Compound & Symmetry & Theory & Net moment [μB/atom] \\
\hline
BaMg$_{2}$Se$_{3}$ & Cmc2$_{1}$, no. 36 & PBEsol & 0.00 \\
C15 PuMn$_{2}$ & - & PBE & 0.27 \\
NaMg$_{2}$NSe & P4/mmm, no. 123 & r2SCANh & 0.00 \\
Ca2CdBiAs & Cmc21 & HSE06 & 0.00 \\